Compound & Space group & System & Functional & Remark & Result \\
\hline
Be$_{3}$CoS$_{4}$ & I$\bar{4}$2m & temperature: 300 & DFT-HSE06 & without scattering by spins & lattice thermal conductivity along the most conductive direction at room temperature from the Boltzmann transport equation with HSE06 48.18 W m-1 K-1; average lattice thermal conductivity without isotope scattering at room temperature from the Boltzmann transport equation using HSE06 47.32 W m-1 K-1; aa component of the lattice thermal conductivity tensor at room temperature (phonon Boltzmann equation, DFT-HSE06) 48.18 W m-1 K-1; HSE06-BTE κ$_{l}$ ∥ b at room temperature 48.18 W m-1 K-1; c-axis κ$_{l}$ at room temperature obtained by solving the BTE at the HSE06 level 42.99 W m-1 K-1 \\
LiGa2Al4SnAs7 & R3m & temperature: 300 & DFT-HSE06 & - & lattice thermal conductivity along the most conductive direction at room temperature from the Boltzmann transport equation with HSE06 17.65 W m-1 K-1; average lattice thermal conductivity without isotope scattering at room temperature from the Boltzmann transport equation using HSE06 12.77 W m-1 K-1; HSE06-BTE ratio of four-phonon to total scattering for heat-conducting modes at room temperature 13.0 %; cutoff MFP giving half of the total lattice thermal conductivity at room temperature by the BTE with the HSE06 hybrid functional 78.0 nm; aa component of the lattice thermal conductivity tensor at room temperature (phonon Boltzmann equation, DFT-HSE06) 17.65 W m-1 K-1; HSE06-BTE κ$_{l}$ ∥ b at room temperature 17.65 W m-1 K-1 \\
Zr2TiO6 & P42/mnm & - & DFT-HSE06 & - & lattice thermal conductivity along the most conductive direction at room temperature from the Boltzmann transport equation with HSE06 4.56 W m-1 K-1 \\
CsTbTe$_{4}$ & P4/nbm & - & DFT-HSE06 & - & lattice thermal conductivity along the most conductive direction at room temperature from the Boltzmann transport equation with HSE06 1.22 W m-1 K-1 \\